Calculations on Ca2Tl2O5 (Cmc21) with r²SCAN yield an energy above the convex hull of 0.0 meV/atom, a cohesive energy E_c of 4.39 eV/atom, a ρ_calc of 7.43 g/cm^3 and a heat of formation with spin-orbit effects included of -1.867 eV/atom. Calculations on TiCrP (P-62m) with r²SCAN yield a color coordinate L* of 80, a CIELAB a* (+ red, − green) of 2, a CIELAB b* of -3 and a C* (CIELAB color) of 3.